Calculated properties

Within r²SCAN+rVV10, the Fm3̄m Al(110)/P6₃/m Si₃N₄(101̄0) interface, fit 3 is found to have a shortest interatomic distance across the interface of 1.98 Å and an interface dipole potential step ΔV of -0.307 eV. Within r2SCAN, VW2 in I4/mmm is found to have an unscreened Drude plasma energy of 6.87 eV, a lowest of the three principal unscreened plasma energies of 6.69 eV, a lowest plasmon energy of 15.79 eV, a localized surface plasmon resonance quality factor −ε_1/ε_2 at 633 nm of 0.04, a solar absorptance α_s (opaque) of 36 % and a luminous transmittance of a 10 nm thick film of 19 %. PdV₂Se₂S₄ in C2/m, monoclinic was studied in HSE06, where its calculated band gap equals 0.00 eV. Within r2SCAN, NaAcP₂S₆ in P1̄, triclinic is found to have an average Bader volume of Na of 11.0 Å^3, an average Bader volume of Ac of 24.3 Å^3, an average Bader volume of P of 10.8 Å^3 and an average Bader volume of S of 32.7 Å^3.